Simulation summary

According to r2SCAN-L, Fe4TiSi3 [P4/mmm] has an electronic density of states near the Fermi level (within about 0.2 eV) of 0.239 states/eV per atom.
According to LDA, V2PdCu [P4/mmm] (applied [001]–[110] shear of +3%) has an electronic density of states near the Fermi level (within about 0.2 eV) of 1.010 states/eV per atom and a mean Fermi velocity ⟨v_F⟩ of 3.073 10⁵ m/s.
At the PBEsol level, Sc3Sb2 [R-3m] (keeping the Sc3Bi2 lattice) shows an electronic density of states near the Fermi level (within about 0.2 eV) of 1.012 states/eV per atom.
At the HSEsol+SOC level, a (110) film of Sc5GeS4 (about 12 Å thick ({210} on the underlying cubic axes)) shows an electronic density of states near the Fermi level (within about 0.2 eV) of 0.381 states/eV per atom.
At the PBEsol level, ZrNbMo2N4 [Pmm2] shows an electronic density of states near the Fermi level (within about 0.2 eV) of 0.285 states/eV per atom, a VRH shear modulus G of 188.5 GPa, a Young's modulus (Voigt–Reuss–Hill average) of 476.6 GPa, a ν_H of 0.264, a longitudinal wave speed c_L in a polycrystal of 8.251 km/s and a transverse sound velocity v_t of the polycrystalline aggregate of 4.669 km/s.
According to LDA, Zr2AgNi3In2 [P-4m2] (under uniaxial strain of +3% in the [001] direction, other dimensions fixed) has an electronic density of states near the Fermi level (within about 0.2 eV) of 0.695 states/eV per atom.
At the BEEF-vdW level, TaTiNb5Pd [Immm] (under uniaxial strain of +2.4% in the [100] direction, other dimensions fixed) shows an electronic density of states near the Fermi level (within about 0.2 eV) of 1.431 states/eV per atom, an E_strained − E_unstrained of 6.343 meV/atom and a stress along the uniaxial loading direction (positive for tension) of 4.979 GPa.
According to BEEF-vdW, ordered Sn0.5Ge0.5N [I-42d] (keeping the ZnGeN2 lattice) has an electronic density of states near the Fermi level (within about 0.2 eV) of 0.266 states/eV per atom.
At the vdW-DF2 level, the (11-20) surface of MgSc2Se [R-3m] (7.2 Å film) shows an electronic density of states near the Fermi level (within about 0.2 eV) of 0.949 states/eV per atom.
According to r²SCAN, ordered YSb0.2P0.8 [Immm] (applied [010]–[001] shear of +4.5%) has an electronic density of states near the Fermi level (within about 0.2 eV) of 0.100 states/eV per atom, an E_strained − E_unstrained of 6.709 meV/atom and a tangential stress of 1.952 GPa.
At the LDA level, TiRuIrGa [F-43m] shows an electronic density of states near the Fermi level (within about 0.2 eV) of 0.111 states/eV per atom, a VRH shear modulus G of 129.1 GPa, a Young's modulus (Voigt–Reuss–Hill average) of 333.8 GPa, an elastic stiffness constant C11 of 430.1 GPa, an elastic stiffness constant C12 of 188.2 GPa and an elastic stiffness constant C44 of 134.8 GPa.
According to HSEsol, CaPtGe [Imm2] has an electronic density of states near the Fermi level (within about 0.2 eV) of 0.297 states/eV per atom.
According to optPBE-vdW, MgCoCuZn [Pmmm] has an electronic density of states near the Fermi level (within about 0.2 eV) of 0.539 states/eV per atom and a mean Fermi velocity ⟨v_F⟩ of 3.496 10⁵ m/s.
At the r²SCAN level, RuPt [I41/amd] shows an electronic density of states near the Fermi level (within about 0.2 eV) of 0.993 states/eV per atom, a mean Fermi velocity ⟨v_F⟩ of 4.842 10⁵ m/s, a directionally averaged bare plasma frequency of 6.977 eV, an in-plane Drude plasma frequency of 7.726 eV, an intraband plasma energy for polarisation parallel to the c axis of 5.160 eV and a direction-averaged resistivity scaling figure of merit (ρ_0λ) of 5.812 10⁻¹⁶ Ω m².
According to HISS, HfPd6Cd [P4/mmm] has an electronic density of states near the Fermi level (within about 0.2 eV) of 0.239 states/eV per atom.
At the vdW-DF3-opt1 level, Cu2SiTe3 [Imm2] shows an electronic density of states near the Fermi level (within about 0.2 eV) of 0.133 states/eV per atom.
According to vdW-DF-cx, Pd4Ag3Sn2 [C2/m] has an electronic density of states near the Fermi level (within about 0.2 eV) of 0.297 states/eV per atom.
According to PBEsol, ordered NaSi0.75Ge0.25 [Pmm2] ((010) biaxial strain, ε = -0.5%) has an electronic density of states near the Fermi level (within about 0.2 eV) of 0.262 states/eV per atom, an E_strained − E_unstrained of 0.289 meV/atom and a mean in-plane stress σ_∥ (positive = tensile) of -0.426 GPa.
According to r2SCAN-L, K3O4F [I4/mmm] has an electronic density of states near the Fermi level (within about 0.2 eV) of 1.321 states/eV per atom.
At the HSE06 level, L12 PdCu3 (under an applied pressure of 4.5 GPa) shows an electronic density of states near the Fermi level (within about 0.2 eV) of 0.281 states/eV per atom and a mean Fermi velocity ⟨v_F⟩ of 9.169 10⁵ m/s.
At the PBEsol level, Cu2FeAlO4 [P-3m1] ((10-10) biaxial strain, ε = +3%) shows an electronic density of states near the Fermi level (within about 0.2 eV) of 0.344 states/eV per atom, a spin polarisation near the Fermi level of -99.33 %, a maximum site-projected spin moment of 1.007 μB and a mean in-plane stress σ_∥ (positive = tensile) of 11.48 GPa.
According to PBEsol, Ta2Se3 [P21/m] (+0.75% biaxial strain in the (100) plane) has an electronic density of states near the Fermi level (within about 0.2 eV) of 0.400 states/eV per atom, an E_strained − E_unstrained of 1.304 meV/atom and a mean in-plane stress σ_∥ (positive = tensile) of 1.368 GPa.
At the OFR2 level, CdSn2Se2Te [Fmm2] (keeping the GeSn2Se2Te lattice) shows an electronic density of states near the Fermi level (within about 0.2 eV) of 0.200 states/eV per atom.
At the MVS level, Pd3Au4 [Immm] shows an electronic density of states near the Fermi level (within about 0.2 eV) of 0.346 states/eV per atom.